DFT results

According to r2SCAN, Ag15P4S16Cl3 [I-43d] has a P–S nearest-neighbor distance of 2.03 Å, an Ag–S nearest-neighbor distance of 2.52 Å and an Ag–Cl nearest-neighbor distance of 2.64 Å. According to PBEsol, a neutral zinc-site vacancy in ZnCuNiY [R3m] (supercell of 32 atoms) has an electronic density of states near the Fermi level (within about 0.4 eV) of 0.563 states/eV per atom.